DFT results

DFT (r2SCAN) gives Ca<sub>4</sub>GaIn (C2/c) a log moment slope with log volume of 1.85 and a hydrostatic bulk modulus of 25.8 GPa. MACE-MPA-0 (machine-learned potential) predicts that As<sub>2</sub>Ga<sub>3</sub>In<sub>2</sub>P<sub>3</sub> (R3m) has a bulk modulus of 65 GPa. r2SCAN with HSE06 band edges predicts that C on the P site (C<sub>P</sub>) in AsBePSi (I2<sub>1</sub>2<sub>1</sub>2<sub>1</sub>) (under the most favorable growth conditions for the defect) has a formation energy with Fermi level in mid gap of 1.72 eV. DFT (r2SCAN) gives AcIrOSb (P4/nmm) a mean Bader charge (Ac) of 2.11 e, a mean Bader charge (Ir) of -0.75 e, a mean Bader charge (Sb) of 0.09 e and a mean Bader charge (O) of -1.45 e.